With r²SCAN, we obtain for Au5Sn with Pd on 8 of 20 Au sites and Bi on 2 of 4 Sn sites a volume change on forming from the elements of -7.46 %, a heat of formation of -0.162 eV/atom and an energy above competing phases of 0.069 eV/atom.